DFT results

NbGaTe$_{3}$ (space group No. 129) by r2SCAN+rVV10 (remark: the magnetic order is undecided) => maximum local magnetic moment 0.37 μ_B, magnetization 0.04 T, magnitude of the spin polarization at the Fermi level 21 %, energy of the lowest non-ferromagnetic order relative to the ferromagnetic state 0.0 meV per magnetic atom